Calculated properties

With r²SCAN, we obtain for C15 YIr2 (Fd-3m) (slab: large) (remark: −1.47 eV and −1.44 eV on other faces) an adsorption energy of O by r2SCAN of -2.19 eV.
Calculations on Mn₄N₃(100) surface (I4/mmm) with r²SCAN yield an adsorption energy of O by r2SCAN of -1.20 eV, an adsorption energy of N by r2SCAN of -1.17 eV and an adsorption energy of N less that of O by r2SCAN of 0.03 eV.